HgBeTe2 (space group I-42d), temperature: 300, bands: hse06, doping: 18
functional: Boltzmann transport with scattering in proportion to the density of states (r2SCAN's bands fitted to HSE06's, with spin-orbit coupling)
S (ne = 10¹⁸ cm⁻³, T = 300 K, τ⁻¹ ∝ DOS): -210 uV/K
Seebeck coefficient at 300 K and a hole concentration of 10¹⁸ cm⁻³ with a scattering rate proportional to the density of states: 370 uV/K